Simulation summary

| crystal | space group | theory | result |
|---|---|---|---|
| Li2FeO3 | Fddd | r²SCAN+U | density 3.84 g/cm³; energy above competing phases 8 meV/atom |
| orthorhombic Be2 F3 O3 V1 | I2_12_12_1, orthorhombic | r²SCAN | density 2.18 g/cm³; cohesive energy 5.62 eV/atom |